| formula | space group | method | remark | result | lab value |
|---|---|---|---|---|---|
| Ru8Ga4Sn9 | C2/c | r²SCAN | - | D_calc 9.68 g/cm^3; signed distance to the hull of all other phases (positive above) 20 meV per atom; crystal binding energy relative to isolated atoms 4.55 eV per atom | - |
| aluminum telluride (Al2Te3) | Cc, monoclinic | r²SCAN | - | D_calc 4.43 g/cm^3; signed distance to the hull of all other phases (positive above) 15 meV per atom; crystal binding energy relative to isolated atoms 3.35 eV per atom | Al2Te3 (hexagonal): density = 4.5 g/cm³ (298 K); Al2Te3 (phase not stated): cohesive energy = 3.36 eV per atom (heats of formation) |
| Ca5GeSi2 | I4/mcm, tetragonal | r²SCAN | - | D_calc 2.52 g/cm^3; signed distance to the hull of all other phases (positive above) -3 meV per atom; crystal binding energy relative to isolated atoms 3.59 eV per atom; electronic density of states at the Fermi level N(E_F) 0.23 per eV per atom | - |
| BaFeHHfN2PSr | P4/nmm, tetragonal | r²SCAN | - | D_calc 6.20 g/cm^3; signed distance to the hull of all other phases (positive above) 178 meV per atom; crystal binding energy relative to isolated atoms 4.78 eV per atom; electronic density of states at the Fermi level N(E_F) 0.07 per eV per atom | - |
| Fe3Al2Si3 | P-1 | r²SCAN | - | D_calc 5.31 g/cm^3; signed distance to the hull of all other phases (positive above) -12 meV per atom; crystal binding energy relative to isolated atoms 4.69 eV per atom | - |
| terbium selenide (Tb7Se8) | Fm-3m, cubic | r²SCAN | - | D_calc 7.62 g/cm^3; signed distance to the hull of all other phases (positive above) -1 meV per atom; electronic density of states at the Fermi level N(E_F) 0.34 per eV per atom | - |
| potassium tin sulfide (KSnS2) | P63/mmc, hexagonal | rev-vdW-DF2 | - | D_calc 3.63 g/cm^3; signed distance to the hull of all other phases (positive above) 83 meV per atom; electronic density of states at the Fermi level N(E_F) 0.71 per eV per atom | - |
| Ti56Zr32Al12 glass | - | r²SCAN | a learned potential made the glass; some cells are partly ordered | material density 5.16 g/cm^3 | - |
| Ti3GaAl2 intermetallic | P4/mmm, tetragonal | r²SCAN | - | D_calc 4.66 g/cm^3; signed distance to the hull of all other phases (positive above) 9 meV per atom; crystal binding energy relative to isolated atoms 4.48 eV per atom; electronic density of states at the Fermi level N(E_F) 0.72 per eV per atom | - |
| ordered HgSe0.75S0.25 | Cm, monoclinic | GGA-PBEsol | - | D_calc 7.954 g/cm^3; nearest-neighbor distance averaged over all atoms 2.602 Å; a-axis length 15.87 Å; unit cell dimension b 4.293 Å; cell parameter along the c axis 7.428 Å; lattice angle β of the conventional cell 117.9 degrees | - |
| Ta7W5 intermetallic | P4/mmm, tetragonal | r²SCAN | - | D_calc 17.82 g/cm^3; signed distance to the hull of all other phases (positive above) 6 meV per atom; crystal binding energy relative to isolated atoms 8.02 eV per atom; electronic density of states at the Fermi level N(E_F) 0.89 per eV per atom | - |